Simulation summary

formula & symmetry & system & functional & E$_{A}$ − E$_{V}$ of the dopant [eV] & ionization energy of the deepest defect level, measured from the nearer band edge [eV] \\
\hline
cubic Tl$_{4}$BrCl$_{3}$ & Im$\bar{3}$m, cubic & S dopant on a Cl site (SCl) & r2SCAN+rVV10, against HSE06's band edges & 0.84 & 0.84 \\